Within DFT-r2SCAN, Mg<sub>2</sub>TaN<sub>3</sub> (Cmc2<sub>1</sub>) is found to have a maximum longitudinal piezoelectric stress coefficient of 1.56 C/m², a maximum longitudinal piezoelectric strain coefficient of 24.5 pC/N, a largest piezoelectric shear constant d of 27.9 pC/N, a hydrostatic piezoelectric strain coefficient (magnitude) of 6.0 pC/N, a maximum longitudinal g coefficient of 175 mV m/N and a maximum thickness-mode electromechanical coupling coefficient k_t² of 15.4 %.

Within r²SCAN+rVV10, a ScAuSn(110)/SnO<sub>2</sub>(100) stack is found to have a work of separation of 2.21 J/m2, a shortest film–substrate distance of 1.97 Å and an interface dipole of -1.45 eV.

C<sub>7</sub>H<sub>10</sub>I<sub>2</sub>N<sub>2</sub>OSe (P-1) was studied in r²SCAN+rVV10 shifted to the HSE06 gap, where its calculated absorption onset energy minus bandgap equals 0.15 eV, its direct absorption edge (α = 10 μm⁻¹) equals 3.37 eV, its coefficient of direct absorption for 589 nm light equals 0.00 per μm and its photovoltaic efficiency limit of a 0.5 μm film from direct optical transitions equals 3.9 %.

Within r²SCAN+U, a neutral Ni vacancy in SrNiP2O7 (P21/c) (Ni-rich) is found to have a net magnetic moment change Δμ of 0.1 Bohr magnetons.

C<sub>6</sub>Br<sub>4</sub>O<sub>6</sub>Ru<sub>2</sub> (C2/m) (at 2 GPa) was studied in G0W0+BSE, where its binding energy of the first direct exciton equals 1.375 eV, its energy of the lowest optically active exciton equals 4.014 eV and its n(589 nm) with excitonic effects equals 1.934.

Within HSE06 with spin–orbit coupling, the AlGaSb (Al content 87.5%)/AlGaSb (Al content 18.75%) interface, (001) orientation, at the in-plane lattice constant of GaSb is found to have an electron barrier from Al<sub>0.875</sub>Ga<sub>0.125</sub>Sb into Al<sub>0.1875</sub>Ga<sub>0.8125</sub>Sb of -0.288 eV, a hole barrier from Al<sub>0.875</sub>Ga<sub>0.125</sub>Sb into Al<sub>0.1875</sub>Ga<sub>0.8125</sub>Sb of -0.306 eV, a calculated band gap of Al<sub>0.875</sub>Ga<sub>0.125</sub>Sb of 1.394 eV and a calculated band gap of Al<sub>0.1875</sub>Ga<sub>0.8125</sub>Sb of 0.800 eV.

Within r²SCAN+U+rVV10, LiTiI<sub>4</sub> (P2/m) is found to have an electron effective mass along [010] of 6.0 mₑ, an electron mass 19° off the [101] direction of 7.4 mₑ and an electron mass 22° off the [10−1] direction of 16 mₑ.

LuMg<sub>2</sub>N<sub>2</sub> (P-3m1) was studied in r²SCAN+rVV10, where its ΔH<sub>f</sub> equals -1.2 eV/atom.

Within r²SCAN+rVV10, Cs<sub>2</sub>Yb<sub>2</sub>BiP (P4mm) is found to have a zz component of the Bi electric-field-gradient tensor in its principal axis system of 18.2 ×10²¹ V/m², a bismuth electric field gradient (EFG) asymmetry parameter of 0.00, a Bi quadrupolar coupling constant C<sub>Q</sub> (absolute value) of 185 MHz, a max. NQR freq. (Bi) of 30.9 MHz, a zz component of the P electric-field-gradient tensor in its principal axis system of 1.24 ×10²¹ V/m² and a phosphorus electric field gradient (EFG) asymmetry parameter of 0.00.

Valence-band holes in In(NH<sub>3</sub>)(NH<sub>2</sub>)F<sub>2</sub> (P2<sub>1</sub>/c) was studied in r²SCAN with spin–orbit coupling, where its peak τ-scaled power factor σS²/τ at 300 K equals 11 ×10¹⁰ W/(m K² s), its peak τ-scaled power factor σS²/τ at 600 K equals 15 ×10¹⁰ W/(m K² s) and its peak τ-scaled power factor σS²/τ at 900 K equals 15 ×10¹⁰ W/(m K² s).

Within DFT-HSE06, Cu<sub>3</sub>As<sub>4</sub>O<sub>6</sub>F<sub>6</sub> (Cm) is found to have a magnitude of the largest Cu magnetic moment within atomic spheres of 0.83 Bohr magnetons.

Within r²SCAN+rVV10, CdCl2 on SnS2 is found to have a binding energy between the layers of 10.3 meV Å⁻², an interfacial distance of 3.38 Å and an interface dipole of -0.0381 eV.

Within DFT-r2SCAN, Ca<sub>2</sub>Co<sub>2</sub>AlC (Immm) is found to have a Co quadrupolar coupling constant C<sub>Q</sub> (absolute value) of 41.1 MHz, a max. NQR freq. (Co) of 7.95 MHz, a zz component of the Al electric-field-gradient tensor in its principal axis system of -5.03 ×10²¹ V/m², an aluminum electric field gradient (EFG) asymmetry parameter of 0.58, an Al quadrupolar coupling constant C<sub>Q</sub> (absolute value) of 17.8 MHz and a max. NQR freq. (Al) of 5.05 MHz.

Mg<sub>5</sub>RhIn<sub>2</sub> (I4/mmm) was studied in DFT-r2SCAN, where its N_4d(E<sub>F</sub>) of Rh in states/(eV·Rh atom) equals 0.37, its N_5s(E<sub>F</sub>) of In in states/(eV·In atom) equals 0.095 and its N_5p(E<sub>F</sub>) of In in states/(eV·In atom) equals 0.36.

Pt<sub>2</sub>CuGa<sub>3</sub> (R-3c) was studied in DFT-r2SCAN, where its real relative permittivity (n² − k²) at 633 nm equals -12 and its imaginary part of the dielectric function at 633 nm equals 14.

Li4AlCrO6 (C2) was studied in r²SCAN+U, where its atomic volume equals 8 Å^3/atom.